First-principles data

- TiTaSi4 (titanium tantalum silicide) in No. 22: PET-OMAD-S (machine-learned potential) volume of the unit cell 338.1 Å³, number of atoms in the cell 24
- Al4Nb7Mo in I4/mmm: BEEF-vdW volume of the unit cell (24 atoms) 411.5 Å³
- SrCa4Si2 in I4/mmm: DFT (r2SCAN) volume of the unit cell (Z = 22) 5304 Å³
- Mg5Pt6Pb in P4/nmm: DFT (r2SCAN) volume of the unit cell (24 atoms) 410.6 Å³
- Tl2AlTi(AsO4)3 in No. 198: DFT (r2SCAN) volume of the unit cell 1034 Å³, number of atoms in the cell 76
- MgIn2Se2S2 in R-3m: r²SCAN+rVV10 volume of the unit cell (hexagonal axes) 535.5 Å³, number of atoms in the cell 21, volume per atom 25.50 Å³
- intermetallic MgLuIn3Zn3 in No. 115: DFT-PBEsol volume of the unit cell (Z = 1) 156.4 Å³, volume per atom 19.56 Å³
- Ga3AlP4 (gallium aluminum phosphide) in No. 115: PET-OMAD-S (machine-learned potential) volume of the unit cell (8 atoms) 161.6 Å³, volume per atom 20.20 Å³